With PBEsol+DMFT, we obtain for ε-TiO an electronic heat capacity coefficient γ of 0.528 mJ/(mol K²). With a learned potential, harmonic, at constant volume, without any electrons' part, on a structure that the potential relaxed and DFT didn't, we obtain for Sc2SiO5 in C2/c a harmonic heat capacity at 298 K by a learned potential of 134.4 J/(mol K). With DFT-r2SCAN, we obtain for Pt4PdSr2Sb3 in P-4m2 an energy above hull of 24 meV/atom, a cohesive energy of 4.60 eV/atom, a states at Fermi level of 0.50 per eV per atom, an unenhanced Sommerfeld coefficient of 11.8 mJ/(mol K²), a density of 10.59 g/cm³ and a formation energy with spin-orbit coupling of -0.761 eV/atom. Calculations on IrRuLaB2 in I-4m2 (in the LaRuCoB2 lattice) with PBEsol+DMFT yield an electronic heat capacity coefficient γ of 4.765 mJ/(mol K²). With PBEsol+DMFT, we obtain for Ru3Al4 in R-3m an electronic heat capacity coefficient γ of 7.791 mJ/(mol K²). Calculations on amorphous arsenic-antimony-phosphorus-sulfur (50 at.% As, 9 at.% Sb, 9 at.% P and 32 at.% S) with r2SCAN+rVV10 (remark: a learned potential made the glass) yield a vibrational entropy at 300 K of 4.25 k_B per atom and a zero-point energy of 34.5 meV/atom. Calculations on W6V3Ta2 in C2/m with DFT-r2SCAN yield an energy above hull of 69 meV/atom, a cohesive energy of 7.12 eV/atom, a states at Fermi level of 0.64 per eV per atom, an unenhanced Sommerfeld coefficient of 16.5 mJ/(mol K²), a density of 15.69 g/cm³ and a formation energy with spin-orbit coupling of -0.045 eV/atom. With PBEsol+DMFT, we obtain for V4Ti2CN5 in P3m1 (in the Ti2W4CN5 lattice) an electronic heat capacity coefficient γ of 31.16 mJ/(mol K²). With DFT-r2SCAN, we obtain for Ti8CuN4 in C2/m an energy above hull of 64 meV/atom, a cohesive energy of 5.94 eV/atom, a states at Fermi level of 0.55 per eV per atom, an unenhanced Sommerfeld coefficient of 16.8 mJ/(mol K²) and a density of 5.19 g/cm³. Calculations on double perovskite YBa2SbO6 with r2SCAN, harmonic, at constant volume yield a harmonic heat capacity at 298 K by r2SCAN of 204 J/(mol K). Calculations on WMoS4 in P-3m1 with r2SCAN+rVV10 yield a vibrational entropy (50 K) of 7.8 J/(mol K), a vibrational entropy (100 K) of 29.4 J/(mol K), a vibrational entropy (200 K) of 82.8 J/(mol K), a vibrational entropy (298 K) of 129.0 J/(mol K), a vibrational entropy (600 K) of 223.8 J/(mol K) and a vibrational entropy (1000 K) of 298.2 J/(mol K). With r2SCAN+rVV10, we obtain for a-Ta-Al-Ti-O (cation ratio Ta:Al:Ti = 54:29:17) (remark: a learned potential made the glass) a vibrational entropy at 300 K of 2.18 k_B per atom and a zero-point energy of 77.2 meV/atom. With DFT-r2SCAN, we obtain for Ni6MgLa12 in Im-3 an energy above hull of 0.0 meV/atom, a cohesive energy of 4.27 eV/atom, a states at Fermi level of 0.97 per eV per atom, an unenhanced Sommerfeld coefficient of 43.7 mJ/(mol K²) and a density of 6.29 g/cm³. With DFT-r2SCAN, we obtain for HfCuCa2Se5 in Cmc21 an energy above hull of 84 meV/atom, a cohesive energy of 4.52 eV/atom, a states at Fermi level of 0.34 per eV per atom, an unenhanced Sommerfeld coefficient of 7.29 mJ/(mol K²), a density of 5.70 g/cm³ and a formation energy with spin-orbit coupling of -1.512 eV/atom. With r2SCAN+rVV10, we obtain for SnInAgSe4 in I-4 a vibrational entropy (50 K) of 56.7 J/(mol K), a vibrational entropy (100 K) of 128.1 J/(mol K), a vibrational entropy (200 K) of 228.9 J/(mol K), a vibrational entropy (298 K) of 294.7 J/(mol K), a vibrational entropy (600 K) of 413.7 J/(mol K) and a vibrational entropy (1000 K) of 502.6 J/(mol K). Calculations on AgRhW2 in P4/mmm with PBEsol+DMFT yield an electronic heat capacity coefficient γ of 10.068 mJ/(mol K²). With DFT-r2SCAN, we obtain for Zn3PtPd in Cmcm an energy above hull of 42 meV/atom, a cohesive energy of 3.34 eV/atom, a states at Fermi level of 0.30 per eV per atom, an unenhanced Sommerfeld coefficient of 3.50 mJ/(mol K²), a density of 11.8 g/cm³ and a formation energy with spin-orbit coupling of -0.488 eV/atom. With r2SCAN+rVV10, we obtain for BiIn2Se4 in Imma an isochoric heat capacity (50 K) of 90.3 J/(mol K), an isochoric heat capacity (100 K) of 142.1 J/(mol K), an isochoric heat capacity (200 K) of 165.2 J/(mol K), an isochoric heat capacity (298 K) of 170.1 J/(mol K), an isochoric heat capacity (600 K) of 173.6 J/(mol K) and an isochoric heat capacity (1000 K) of 174.3 J/(mol K). Calculations on Zn3Ti2Zr4C3 in C2/c with DFT-r2SCAN yield an energy above hull of 76 meV/atom, a cohesive energy of 5.58 eV/atom, a states at Fermi level of 0.54 per eV per atom, an unenhanced Sommerfeld coefficient of 15.4 mJ/(mol K²) and a density of 6.14 g/cm³. With PBEsol+DMFT, we obtain for a (100) slab of RuPrGe in P4/nmm (4.2 Å thick film) an electronic heat capacity coefficient γ of 7.389 mJ/(mol K²). With DFT-r2SCAN, we obtain for SnRh2LaGe in P4/nmm an energy above hull of 0.0 meV/atom, a cohesive energy of 5.29 eV/atom, a states at Fermi level of 0.58 per eV per atom, an unenhanced Sommerfeld coefficient of 6.85 mJ/(mol K²), a density of 8.90 g/cm³ and a formation energy with spin-orbit coupling of -0.894 eV/atom. Calculations on AlZnZr4 in I422 with DFT-r2SCAN yield an energy above hull of 33 meV/atom, a cohesive energy of 4.92 eV/atom, a states at Fermi level of 0.66 per eV per atom, an unenhanced Sommerfeld coefficient of 9.30 mJ/(mol K²) and a density of 6.19 g/cm³. Calculations on PtRu5CoTa5 in Imm2 with PBEsol+DMFT yield an electronic heat capacity coefficient γ of 29.48 mJ/(mol K²). Calculations on In3ZnAg4Ba2 in P-4m2 with DFT-r2SCAN yield an energy above hull of 64 meV/atom, a cohesive energy of 2.72 eV/atom, a states at Fermi level of 0.69 per eV per atom, an unenhanced Sommerfeld coefficient of 16.2 mJ/(mol K²) and a density of 7.06 g/cm³. Calculations on Al2AuPd in P4/mmm with DFT-r2SCAN yield an energy above hull of 75 meV/atom, a cohesive energy of 4.27 eV/atom, a states at Fermi level of 0.21 per eV per atom, an unenhanced Sommerfeld coefficient of 1.96 mJ/(mol K²), a density of 9.85 g/cm³ and a formation energy with spin-orbit coupling of -0.607 eV/atom. With r2SCAN+rVV10, we obtain for MnRbP2S7 in C2 an energy above hull of 0.0 meV/atom, a cohesive energy of 3.67 eV/atom, a states at Fermi level of 0.10 per eV per atom, an unenhanced Sommerfeld coefficient of 2.5 mJ/(mol K²) and a density of 2.70 g/cm³. Calculations on FeCoAl2 in P4/mmm (P4/mmm order with 33% unlike pairs) with PBEsol+DMFT yield an electronic heat capacity coefficient γ of 13.488 mJ/(mol K²). With a learned potential, harmonic, on a structure that the potential relaxed and DFT didn't, we obtain for LaSr3O4 in Pm-3m a ratio of the lowest phonon gap's upper edge to its lower (1 if there is no gap) by a learned potential of 1.06, a zero-point energy by a learned potential of 42.0 meV per atom and a vibrational entropy at 298 K by a learned potential of 212.8 J/(mol K). With r2SCAN+rVV10, harmonic, at constant volume, we obtain for ordered PrB2O4I0.5Cl0.5 in P1 a harmonic heat capacity at 298 K by r2SCAN of 128.0 J/(mol K). Calculations on Rh2PdSn in Fm-3m with DFT-r2SCAN yield an energy above hull of 89 meV/atom, a cohesive energy of 4.83 eV/atom, a states at Fermi level of 1.21 per eV per atom, an unenhanced Sommerfeld coefficient of 11.44 mJ/(mol K²), a density of 11.55 g/cm³ and a formation energy with spin-orbit coupling of -0.268 eV/atom. With DFT-r2SCAN, we obtain for IrRhYSi2 in I-4m2 an energy above hull of 0.0 meV/atom, a cohesive energy of 6.39 eV/atom, a states at Fermi level of 0.39 per eV per atom, an unenhanced Sommerfeld coefficient of 4.55 mJ/(mol K²), a density of 8.96 g/cm³ and a formation energy with spin-orbit coupling of -1.182 eV/atom. With PBEsol+DMFT, we obtain for MnP-type PdSi in Pnma an electronic heat capacity coefficient γ of 1.104 mJ/(mol K²).